HSE06+SOC gives holes in monoclinic MgO6PdY2 (P21/c) a Seebeck coefficient at 900 K (doping 1e+18 per cm³) of 819 μV/K, a Seebeck coefficient at 900 K (doping 1e+19 per cm³) of 620 μV/K, a Seebeck coefficient at 900 K (doping 1e+20 per cm³) of 423 μV/K and a Seebeck coefficient at 900 K (doping 1e+21 per cm³) of 228 μV/K.

r2SCAN+SOC predicts that CB electrons in monoclinic MoO3 (Pc) has a Seebeck coefficient at 900 K (doping 1e+18 per cm³) of -666 μV/K, a Seebeck coefficient at 900 K (doping 1e+19 per cm³) of -468 μV/K, a Seebeck coefficient at 900 K (doping 1e+20 per cm³) of -270 μV/K and a Seebeck coefficient at 900 K (doping 1e+21 per cm³) of -83 μV/K.

HSE06+SOC gives holes in monoclinic Ba2LaO6Ta (P21/c) a Seebeck coefficient at 900 K (doping 1e+18 per cm³) of 872 μV/K, a Seebeck coefficient at 900 K (doping 1e+19 per cm³) of 673 μV/K, a Seebeck coefficient at 900 K (doping 1e+20 per cm³) of 475 μV/K and a Seebeck coefficient at 900 K (doping 1e+21 per cm³) of 279 μV/K.

r2SCAN+SOC gives CB electrons in monoclinic N3PZr (C2/c) a Seebeck coefficient at 900 K (doping 1e+18 per cm³) of -709 μV/K, a Seebeck coefficient at 900 K (doping 1e+19 per cm³) of -511 μV/K, a Seebeck coefficient at 900 K (doping 1e+20 per cm³) of -313 μV/K and a Seebeck coefficient at 900 K (doping 1e+21 per cm³) of -121 μV/K.